When a chlorine-for-oxygen substitution (Cl_O) in amorphous Si33.33O66.67 is calculated with hybrid DFT (HSE06) (remark: this method failed its lab check; a learned potential made the glass; HSE06 spreads holes too much in silica; the carrier often lies away from the defect), the SD of the (+1/0) level above EV over sites is 0.20 eV. We ran hybrid DFT (HSE06) on an iodine-for-oxygen substitution (I_O) in amorphous Zr33.33O66.67 (remark: this method failed its lab check; a learned potential made the glass; the carrier often lies away from the defect) and found that its SD of the (+1/0) level above EV over sites is 0.30 eV, its SD of the (0/-1) level above EV over sites is 0.22 eV and its SD of the (+1/-1) level above EV over sites is 0.15 eV.